Calculated properties

Calculations on Cu$_{2}$S$_{4}$SnZn (Pmc2$_{1}$) with r2SCAN yield a volume of the conventional unit cell of 318.8 Å³ and a number of atoms in the cell of 16. With SevenNet-l3i5 (machine-learned potential), we obtain for LuNbO$_{6}$Sr$_{2}$ (P4/mmm) a volume of the unit cell of 145.5 Å³ and a number of formula units Z of 1. With r²SCAN+rVV10, we obtain for AuMgS$_{4}$ScSi (Pnnm) a cell volume V of 810.6 Å³ and a number of atoms in the cell of 32. With r²SCAN+rVV10, we obtain for Co$_{2}$Sb$_{2}$Zr (I4/mmm) a volume of the conventional unit cell of 177.3 Å³ and a number of formula units Z of 2. Calculations on Ca$_{2}$Li$_{3}$O$_{6}$Sb (C2/m) with r2SCAN yield a unit-cell volume of 278.2 Å³ and a number of atoms in the cell of 24. With LDA, we obtain for SiSn (C2/c) a cell volume of 373.3 Å³ and a number of formula units Z of 8. Calculations on B$_{2}$RhSc$_{3}$ (Pbcm) with r2SCAN yield a conventional cell volume (72 atoms) of 1081 Å³. Calculations on Ag$_{3}$BiGe$_{8}$Na$_{20}$Se$_{28}$ (P2) with HSEsol yield a unit-cell volume (60 atoms) of 1517 Å³. With r²SCAN+D3(BJ), we obtain for Au$_{2}$C$_{2}$N$_{2}$OS (Pm) a cell volume (Z = 1) of 140.9 Å³ and a volume per atom of 17.61 Å³. Calculations on Cu4Ba2SrCaBi4 (C2/m) with HSE06 yield a unit cell volume of 688.7 Å³, a number of formula units Z of 2 and a volume per atom of 28.70 Å³. Calculations on MgZrN2 (I41/amd) with PBEsol yield a unit-cell volume of 180.5 Å³ and a number of formula units Z of 4. With r2SCAN, we obtain for Ni$_{2}$Y (Fd$\bar{3}$m) a unit cell volume of 361.2 Å³ and a number of atoms in the cell of 24. Calculations on AgCa (Cmcm) with r²SCAN-L yield a unit cell volume (Z = 4) of 214.9 Å³. With PET-OMat-S (machine-learned potential), we obtain for O$_{4}$SiSn (C2) a unit-cell volume of 450.4 Å³ and a number of formula units Z of 4. Calculations on GeNiPtSi (Pmc2$_{1}$) with HISS yield a cell volume V of 110.8 Å³ and a number of formula units Z of 2. Calculations on CdGa$_{2}$Li (P2/m) with MACE-MPA-0 (machine-learned potential) yield a volume of the unit cell of 222.1 Å³ and a number of atoms in the cell of 12. Calculations on chalcopyrite AlCuS$_{2}$ with r²SCAN+rVV10 yield a volume of the conventional unit cell (Z = 4) of 291.0 Å³. Calculations on weberite-type Nd₃NbO₇ (Pnma) with r2SCAN yield a volume of the unit cell of 639.8 Å³ and a number of formula units Z of 4. Calculations on AuInMgSe$_{2}$ (P2$_{1}$/m) with r²SCAN+rVV10 yield a cell volume V of 1867 Å³ and a number of atoms in the cell of 80. With r2SCAN, we obtain for MnCo2Zn4 (R-3m) (remark: doubtful: the cells may differ in a second way, such as a distortion that only some of them made, so their differences needn't come from the stated change) a cell volume V (hexagonal axes) of 270.3 Å³ and a number of formula units Z of 3. Calculations on Cl$_{2}$F$_{4}$PtRb$_{2}$ (I4/mmm) with PBEsol yield a unit cell volume of 370.6 Å³ and a number of formula units Z of 2. With PBEsol, we obtain for Sr5Ga2 (C2/c) a volume of the unit cell of 1085 Å³ and a number of atoms in the cell of 28. With r²SCAN+U, we obtain for F$_{2}$Fe (Pbca) a cell volume (12 atoms) of 135.5 Å³. Calculations on PbCl2-type Cl$_{2}$Sn with r²SCANh yield a unit cell volume (Z = 4) of 337.1 Å³. With PBEsol, we obtain for AlCu$_{2}$InO$_{4}$ (C2/m) a unit cell volume of 188.8 Å³, a number of formula units Z of 2 and a volume per atom of 11.80 Å³. Calculations on Ag$_{7}$Ga$_{5}$ (C2/m) with r²SCAN+rVV10 yield a cell volume V of 399.6 Å³, a number of atoms in the cell of 24 and a volume per atom of 16.65 Å³. Calculations on GeO$_{4}$Zr (I$\bar{4}$m2) with PBE yield a cell volume V (Z = 2) of 153.9 Å³ and a volume per atom of 12.83 Å³. With r²SCAN+U, we obtain for F$_{6}$MnPd$_{2}$ (P$\bar{3}$1m) a cell volume (9 atoms) of 119.3 Å³. Calculations on Li4ScNbN4 (P2/m) with PET-OMat-S (machine-learned potential) yield a cell volume V of 97.37 Å³, a number of formula units Z of 1 and a volume per atom of 9.737 Å³. Calculations on As$_{2}$Ga$_{7}$P$_{3}$Sb$_{2}$ (R3m) with PET-OMat-S (machine-learned potential) yield a volume of the conventional unit cell (hexagonal axes, Z = 3) of 1016 Å³ and a volume per atom of 24.18 Å³. Calculations on Fe3GaAl2 (C2/m) with r2SCAN yield a volume of the conventional unit cell of 153.4 Å³ and a number of atoms in the cell of 12. With vdW-DF-cx, we obtain for LaNiY$_{2}$ (P4mm) a unit cell volume of 103.7 Å³ and a number of atoms in the cell of 4.